Computed values

r2SCAN + spin-orbit coupling gives MnGeOS (P4/nmm) a magnetic anisotropy constant of -0.20 MJ/m³ and a magnetic anisotropy energy of -0.082 meV per magnetic atom.

r2SCAN + spin-orbit coupling predicts that MnZn3 (P63/mmc) has a magnetic anisotropy constant of -0.055 MJ/m³, a magnetic anisotropy energy of -0.019 meV per magnetic atom and a spin magnetisation of 0.73 T.

r2SCAN + spin-orbit coupling predicts that MnGa2S4 (I-42m) has a magnetic anisotropy constant of 0.0067 MJ/m³ and a magnetic anisotropy energy of 0.0063 meV per magnetic atom.

r2SCAN + spin-orbit coupling gives Ag2MnCl4 (I-42m) a magnetic anisotropy constant of 0.026 MJ/m³ and a magnetic anisotropy energy of 0.029 meV per magnetic atom.

r2SCAN + spin-orbit coupling gives cubic intermetallic VSn4 (Im-3m) a magnetic anisotropy constant of 0.026 MJ/m³ and a magnetic anisotropy energy of 0.021 meV per magnetic atom.

r2SCAN + spin-orbit coupling predicts that monoclinic Cr3Se4 (C2/m) has a magnetic anisotropy constant of 0.10 MJ/m³, a magnetic hardness parameter of 0.43, a bound on the energy product of 129 kJ/m³ and a spin magnetisation of 0.83 T.

r2SCAN + spin-orbit coupling gives hexagonal potassium manganese telluride (K6MnTe4) (P63mc) a magnetic anisotropy constant of 0.020 MJ/m³ and a magnetic anisotropy energy of 0.053 meV per magnetic atom.

r2SCAN + spin-orbit coupling gives RbMnF4 (P21/c) a magnetic anisotropy constant of 0.014 MJ/m³, a magnetic anisotropy energy of 0.0080 meV per magnetic atom and a spin magnetisation of 0.51 T.